Calculated properties

BaIn2 (Imma) / r²SCAN / phonon contribution to the entropy (T = 50 K) 28.2 J/(mol K) / phonon contribution to the entropy (T = 100 K) 67.2 J/(mol K) / phonon contribution to the entropy (T = 200 K) 115.2 J/(mol K) / phonon contribution to the entropy (T = 298 K) 144.3 J/(mol K) / phonon contribution to the entropy (T = 600 K) 196.2 J/(mol K) / phonon contribution to the entropy (T = 1000 K) 234.3 J/(mol K)
monoclinic GdMoO4Cl (C2/m) / r²SCAN / phonon contribution to the entropy (T = 50 K) 18.9 J/(mol K) / phonon contribution to the entropy (T = 100 K) 58.1 J/(mol K) / phonon contribution to the entropy (T = 200 K) 127.4 J/(mol K) / phonon contribution to the entropy (T = 298 K) 179.2 J/(mol K) / phonon contribution to the entropy (T = 600 K) 284.9 J/(mol K) / phonon contribution to the entropy (T = 1000 K) 369.6 J/(mol K)
hexagonal barium chloride (BaCl2) (P-62m) / r2SCAN+rVV10 / phonon contribution to the entropy (T = 50 K) 18.3 J/(mol K) / phonon contribution to the entropy (T = 100 K) 49.2 J/(mol K) / phonon contribution to the entropy (T = 200 K) 93.3 J/(mol K) / phonon contribution to the entropy (T = 298 K) 121.8 J/(mol K) / phonon contribution to the entropy (T = 600 K) 173.1 J/(mol K) / phonon contribution to the entropy (T = 1000 K) 210.9 J/(mol K) [experimental value: BaCl2 (Pnma): standard entropy = 130 J/(mol K) (298.15 K)]
rhombohedral Ba4NiO6 (R-3c) / r2SCAN+U / phonon contribution to the entropy (T = 50 K) 32 J/(mol K) / phonon contribution to the entropy (T = 100 K) 95 J/(mol K) / phonon contribution to the entropy (T = 200 K) 209 J/(mol K) / phonon contribution to the entropy (T = 298 K) 297 J/(mol K) / phonon contribution to the entropy (T = 600 K) 474 J/(mol K) / phonon contribution to the entropy (T = 1000 K) 610 J/(mol K)
cubic Cu3CdTi4O12 (Im-3) / r²SCAN / phonon contribution to the entropy (T = 50 K) 24 J/(mol K) / phonon contribution to the entropy (T = 100 K) 92 J/(mol K) / phonon contribution to the entropy (T = 200 K) 250 J/(mol K) / phonon contribution to the entropy (T = 298 K) 390 J/(mol K) / phonon contribution to the entropy (T = 600 K) 692 J/(mol K) / phonon contribution to the entropy (T = 1000 K) 936 J/(mol K)
rhombohedral BaV(SO4)2 (R-3) / r2SCAN+U / phonon contribution to the entropy (T = 50 K) 19 J/(mol K) / phonon contribution to the entropy (T = 100 K) 66 J/(mol K) / phonon contribution to the entropy (T = 200 K) 154 J/(mol K) / phonon contribution to the entropy (T = 298 K) 224 J/(mol K) / phonon contribution to the entropy (T = 600 K) 384 J/(mol K) / phonon contribution to the entropy (T = 1000 K) 523 J/(mol K)
monoclinic GdP5 (P21/m) / r²SCAN / phonon contribution to the entropy (T = 50 K) 12.6 J/(mol K) / phonon contribution to the entropy (T = 100 K) 43.8 J/(mol K) / phonon contribution to the entropy (T = 200 K) 103.8 J/(mol K) / phonon contribution to the entropy (T = 298 K) 151.2 J/(mol K) / phonon contribution to the entropy (T = 600 K) 246.6 J/(mol K) / phonon contribution to the entropy (T = 1000 K) 321.0 J/(mol K)
monoclinic Hf3NiPd3As4 (Pm) / r²SCAN / phonon contribution to the entropy (T = 50 K) 44 J/(mol K) / phonon contribution to the entropy (T = 100 K) 143 J/(mol K) / phonon contribution to the entropy (T = 200 K) 297 J/(mol K) / phonon contribution to the entropy (T = 298 K) 398 J/(mol K) / phonon contribution to the entropy (T = 600 K) 585 J/(mol K) / phonon contribution to the entropy (T = 1000 K) 724 J/(mol K)
triclinic Na2ZrGe2O7 (P-1) / r²SCAN / phonon contribution to the entropy (T = 50 K) 17 J/(mol K) / phonon contribution to the entropy (T = 100 K) 66 J/(mol K) / phonon contribution to the entropy (T = 200 K) 169 J/(mol K) / phonon contribution to the entropy (T = 298 K) 252 J/(mol K) / phonon contribution to the entropy (T = 600 K) 431 J/(mol K) / phonon contribution to the entropy (T = 1000 K) 576 J/(mol K)
tetragonal AgIn5Se8 (P-42m) / r2SCAN+rVV10 / phonon contribution to the entropy (T = 50 K) 111 J/(mol K) / phonon contribution to the entropy (T = 100 K) 251 J/(mol K) / phonon contribution to the entropy (T = 200 K) 452 J/(mol K) / phonon contribution to the entropy (T = 298 K) 584 J/(mol K) / phonon contribution to the entropy (T = 600 K) 822 J/(mol K) / phonon contribution to the entropy (T = 1000 K) 1000 J/(mol K)
rhombohedral MoTeSe (R3m) / r2SCAN+rVV10 / phonon contribution to the entropy (T = 50 K) 9.0 J/(mol K) / phonon contribution to the entropy (T = 100 K) 30.9 J/(mol K) / phonon contribution to the entropy (T = 200 K) 69.3 J/(mol K) / phonon contribution to the entropy (T = 298 K) 96.3 J/(mol K) / phonon contribution to the entropy (T = 600 K) 146.4 J/(mol K) / phonon contribution to the entropy (T = 1000 K) 184.2 J/(mol K)
C8H6O2N2S4 (P-1) / r2SCAN+rVV10 / phonon contribution to the entropy (T = 50 K) 40 J/(mol K) / phonon contribution to the entropy (T = 100 K) 99 J/(mol K) / phonon contribution to the entropy (T = 200 K) 207 J/(mol K) / phonon contribution to the entropy (T = 298 K) 297 J/(mol K) / phonon contribution to the entropy (T = 600 K) 517 J/(mol K) / phonon contribution to the entropy (T = 1000 K) 730 J/(mol K)
orthorhombic K2ZnSi2O6 (C2221) / r²SCAN / phonon contribution to the entropy (T = 50 K) 21 J/(mol K) / phonon contribution to the entropy (T = 100 K) 70 J/(mol K) / phonon contribution to the entropy (T = 200 K) 160 J/(mol K) / phonon contribution to the entropy (T = 298 K) 230 J/(mol K) / phonon contribution to the entropy (T = 600 K) 386 J/(mol K) / phonon contribution to the entropy (T = 1000 K) 516 J/(mol K)
monoclinic Ba3Ca2Si2N6 (C2/c) / r²SCAN / phonon contribution to the entropy (T = 50 K) 30 J/(mol K) / phonon contribution to the entropy (T = 100 K) 91 J/(mol K) / phonon contribution to the entropy (T = 200 K) 204 J/(mol K) / phonon contribution to the entropy (T = 298 K) 295 J/(mol K) / phonon contribution to the entropy (T = 600 K) 489 J/(mol K) / phonon contribution to the entropy (T = 1000 K) 646 J/(mol K)
tetragonal Li2BeSiS4 (I-4) / r²SCAN / phonon contribution to the entropy (T = 50 K) 8.8 J/(mol K) / phonon contribution to the entropy (T = 100 K) 36.8 J/(mol K) / phonon contribution to the entropy (T = 200 K) 104.0 J/(mol K) / phonon contribution to the entropy (T = 298 K) 161.6 J/(mol K) / phonon contribution to the entropy (T = 600 K) 285.6 J/(mol K) / phonon contribution to the entropy (T = 1000 K) 384.0 J/(mol K)
BaY2GeN4 (Cmcm) / r²SCAN / phonon contribution to the entropy (T = 50 K) 12.0 J/(mol K) / phonon contribution to the entropy (T = 100 K) 47.2 J/(mol K) / phonon contribution to the entropy (T = 200 K) 120.8 J/(mol K) / phonon contribution to the entropy (T = 298 K) 180.0 J/(mol K) / phonon contribution to the entropy (T = 600 K) 304.0 J/(mol K) / phonon contribution to the entropy (T = 1000 K) 402.4 J/(mol K)